CLYC (Cl6Cs2LiY) / DFT-r2SCAN / volume of the conventional unit cell: 1155 Å³ / number of atoms in the cell: 40